Computed values

PBE gives Ge2SSe in R-3m a unit-cell volume (hexagonal axes, 12 atoms) of 255.2 Å³.
r2SCAN predicts that MgTaRu2 in Fm-3m, No. 225 has a unit cell volume of 240.6 Å³, a number of formula units Z of 4 and a volume per atom of 15.04 Å³.
r2SCAN+rVV10 predicts that Co2NiGa2 in I4/mmm, No. 139 has a unit cell volume (10 atoms) of 117.1 Å³.
SevenNet-0 (machine-learned potential) predicts that La4BiSb3 in Pm-3m, No. 221 has a conventional cell volume of 284.3 Å³ and a number of atoms in the cell of 8.
PET-OMAD-S (machine-learned potential) gives InGaN2 in Pmc2_1, No. 26 a cell volume V of 106.6 Å³ and a number of formula units Z of 2.
r2SCAN gives Hf2GeB2 in P6_3/mmc, No. 194 a unit cell volume of 134.4 Å³ and a number of atoms in the cell of 10.
r2SCAN gives Zr2AgCu in P4mm, No. 99 a cell volume (4 atoms) of 74.73 Å³ and a volume per atom of 18.68 Å³.
HSEsol gives Cd2Hg2ZnSe5 in R3m, No. 160 a cell volume (hexagonal axes) of 808.5 Å³, a number of formula units Z of 3 and a volume per atom of 26.95 Å³.
MACE-MPA-0 (machine-learned potential) gives LaCa in R-3m, No. 166 a unit cell volume (hexagonal axes, 6 atoms) of 231.8 Å³.
GFN1-xTB (tight binding) predicts that Sn7Ge in P-43m, No. 215 has a unit-cell volume (8 atoms) of 261.2 Å³.
r2SCAN+rVV10 predicts that Sn4As3 in R-3m has a unit-cell volume (hexagonal axes, Z = 3) of 523.5 Å³.
PET-OMat-S (machine-learned potential) predicts that Zr2Ti2Pt3Si5 in C2, No. 5 has a volume of the unit cell of 392.2 Å³ and a number of atoms in the cell of 24.
vdW-DF predicts that Cs4RhCuC4 in P-3m1 has a volume of the conventional unit cell (Z = 1) of 304.1 Å³.
r2SCAN gives HfZrN2 in P63/mmc a cell volume of 95.05 Å³ and a number of formula units Z of 2.
r2SCAN+rVV10 gives chalcopyrite silver indium sulfide in I-42d, No. 122 a unit-cell volume (16 atoms) of 387.8 Å³.
r2SCAN+rVV10 gives Ag7Cd3Ga9Te20 in R3, No. 146 a unit-cell volume (hexagonal axes) of 3494 Å³, a number of formula units Z of 3 and a volume per atom of 29.86 Å³.